Calculated properties

Cd2ZnHg3S3Se3 (space group Cm, monoclinic)
functional: DFT-HSE06
remark: doubtful: the k-mesh, or the interpolation on it, may be too coarse
optical reflectivity at a wavelength of 589 nm: 22.83 %
n(589 nm): 2.761
imaginary part of the refractive index at 589 nm: 0.408

AgNi(SO4)2 (space group P-1, triclinic)
functional: r2SCAN+U
remark: without LO-TO splitting
highest-frequency Γ mode without LO–TO splitting: 1217 cm^-1

Ti3RuS6 (space group R-3)
functional: DFT-r2SCAN
stiffness matrix element C11: 174 GPa
stiffness matrix element C12: 49.3 GPa
stiffness matrix element C13: 60.2 GPa
stiffness matrix element C33: 166 GPa
stiffness matrix element C44: 79.3 GPa
stiffness matrix element C14: -2.5 GPa

Mg4ZnO5 (space group R-3m, rhombohedral)
functional: DFT-r2SCAN
lowest ω_opt(Γ) (< 0 if imaginary): 112.8 cm^-1
one-third of the trace of the high-frequency dielectric tensor: 3.269
polarization-averaged long-wavelength refractive index: 1.808
refractive index difference n_e − n_o: -0.014

CoNi2InB (space group P4/mmm, tetragonal)
functional: DFT-r2SCAN
width of the energy range where the principal components of Re ε differ in sign: 0.00 eV
avg. Im ε_inter for λ from 800 to 2500 nm: 37

LaNiGa3 (space group I-4m2, tetragonal)
functional: DFT-r2SCAN
density of states at the Fermi level: 0.45 per eV per atom

PdSnSe4 (space group P2/m, monoclinic)
functional: r2SCAN+rVV10
CIELAB lightness L*: 77
colour parameter a*: 0.00
b* value: 6
C* (CIELAB color): 6

KInGa2Cl8 (space group P-3m1, trigonal)
functional: r2SCAN+rVV10
ΔE_hull: 58 meV per atom
cohesive energy: 3.17 eV atom⁻¹
density ρ: 2.27 g/cm³

PtSn2Nb2S10 (space group Cm, monoclinic), isolated sheet, 2-layer
functional: PET-MAD-S 1.6+D3(BJ) (machine-learned potential)
energy of cleavage: 0.37 J/m2

Rb2Te3 (space group Pnma), Rb vacancy, in the growth that favours it most
functional: r2SCAN+rVV10 with HSE06 band edges
remark: further charges may be stable
defect formation energy at mid-gap: 0.58 eV

YbPt4Hg (space group F-43m, cubic)
functional: DFT-r2SCAN
CIELAB lightness L*: 79
colour parameter a*: -4
b* value: 0.00
C* (CIELAB color): 4

CsKFe2S4 (space group C2)
functional: r2SCAN+rVV10
hole effective mass at 10° from the c axis: 0.76 m_e
effective mass of holes in the b direction: 1.4 m_e
hole effective mass at 10 degrees from the direction perpendicular to the bc plane: 4.8 m_e

MgHgSi2As4 (space group I-4, tetragonal), 300 K
functional: DFT-r2SCAN
lattice thermal conductivity κ_L of an individual 100 nm crystallite along the a axis: 2.1 W/(m·K)
intragrain lattice thermal conductivity along b for a grain size of 100 nm: 2.1 W/(m·K)
intragranular κ_lat along the c axis (grain size 100 nm): 1.6 W/(m·K)

cubic PrMg(100) on a rhombohedral La4Ti3O12(0001) substrate, fit 4
functional: r2SCAN+rVV10 with HSE06 band edges
remark: this method failed a lab check: a barrier's change between two metals on one substrate; 4f levels left out
electron barrier height: 0.341 eV
hole barrier height: 4.15 eV

Na6FeBr6Cl2 (space group Fm-3m, cubic)
functional: r2SCAN+U+rVV10
net magnetization: 0.00 μB per atom

RbFe2S3 (space group Cmcm, orthorhombic)
functional: DFT-r2SCAN
single-axis rms displacement u_rms (Rb, 298 K): 0.174 Å
single-axis rms displacement u_rms (Fe, 298 K): 0.122 Å
single-axis rms displacement u_rms (S, 298 K): 0.141 Å

Y2Fe3RhGe4 (space group Ibam, orthorhombic), (112) surface
functional: DFT-r2SCAN
surface energy per unit area: 1.27 J/m2

cubic BP(100) with a cubic RbF(100) overlayer
functional: r2SCAN+rVV10 with HSE06 band edges
band offset VBM(RbF) − VBM(BP): -2.08 eV
band offset CBM(RbF) − CBM(BP): 3.71 eV

HfTi2O (space group Cmmm, orthorhombic)
functional: DFT-r2SCAN
unscreened plasma frequency: 3.8 eV
root-mean-square Fermi velocity: 0.41 ×10⁶ m/s
logarithmic average phonon frequency ω_log: 25 meV
α²F(ω)/ω-weighted RMS phonon energy: 30 meV
λ⟨ω²⟩: 260 meV²
phonon energy at which the cumulative electron-phonon coupling λ(ω) reaches half its total: 26 meV

Cs2Li2TiTe4 (space group C222, orthorhombic)
functional: DFT-PBEsol
remark: doubtful
one-third of the trace of the high-frequency dielectric tensor: 5.368
polarization-averaged long-wavelength refractive index: 2.317

La3YSc4O12 (space group Pm, monoclinic)
functional: DFT-r2SCAN
remark: signs depend on the cell's orientation
purely electronic Pockels coefficient r62: 0.09 pm/V
purely electronic Pockels coefficient r33: 0.05 pm/V
purely electronic Pockels coefficient r11: -0.14 pm/V
purely electronic Pockels coefficient r23: 0.02 pm/V
purely electronic Pockels coefficient r42: 0.02 pm/V
purely electronic Pockels coefficient r13: -0.04 pm/V

Ti4AgAl5 (space group P4/mmm), +2.4% uniaxial strain along [001]
functional: PET-MAD-S 1.6 (machine-learned potential)
V/N: 16.2 Å³/atom

Na2ClF (space group P4/nmm, tetragonal)
functional: DFT-r2SCAN
EFG tensor eigenvalue V_zz for Cl: -0.60 ×10²¹ V/m²
EFG asymmetry (Cl): 0.00
abs(C_Q) for Cl: 1.18 MHz
position of the highest-frequency peak in the chlorine NQR spectrum: 0.592 MHz
EFG tensor eigenvalue V_zz for F: -0.43 ×10²¹ V/m²
EFG asymmetry (F): 0.00

K2GeF6 (space group P-3m1)
functional: DFT-r2SCAN
bulk modulus B_0: 34 GPa

Ga7AlSb8 (space group F-43m, cubic)
functional: r2SCAN+rVV10
frequency of the highest phonon mode: 324 cm^-1
ω_LO,max at Γ: 324 cm^-1
DOS-weighted average phonon frequency ω_av: 154 cm^-1
θ_D (from mean phonon frequency): 296 K
largest frequency gap in the phonon band structure: 78 cm^-1
ZPVE: 28.7 meV per atom

ScAsO4 (space group I41/a, tetragonal)
functional: DFT-r2SCAN
calculated band gap E_g: 4.25 eV

Ga2NSb (space group Pmc21, orthorhombic), under 2 GPa pressure
functional: DFT-r2SCAN
lowest ω_opt(Γ) (< 0 if imaginary): 38.76 cm^-1

cubic La2O3 (space group Ia-3, cubic), electron carriers
functional: HSE06 + spin-orbit coupling
Seebeck coefficient at 300 K and a carrier concentration of 1e+18 cm⁻³: -426 uV/K
Seebeck coefficient at 300 K and a carrier concentration of 1e+19 cm⁻³: -234 uV/K
Seebeck coefficient at 300 K and a carrier concentration of 1e+20 cm⁻³: -83 uV/K

WTe2 (space group P-6m2, hexagonal)
functional: HSE06 + spin-orbit coupling
intrinsic thermopower at 600 K: -80 uV/K
intrinsic thermopower at 900 K: -90 uV/K

Ag3NbTe4 (space group P-43m, cubic), 600 K
functional: r2SCAN+rVV10
frequency ω at which the normalized cumulative κ_L reaches 50%: 17 cm^-1
frequency ω at which the normalized cumulative κ_L reaches 90%: 46 cm^-1

CuSiSO2 (space group Pmc21, orthorhombic), under 2 GPa pressure
functional: vdW-DF-C09
remark: doubtful: the run may have ended in a false, metastable or unconverged electronic or spin state
largest on-site spin moment: 0.000 Bohr magnetons

Ca5Ta4O15 (space group P-3c1, trigonal)
functional: DFT-HSE06
calculated band gap E_g: 4.93 eV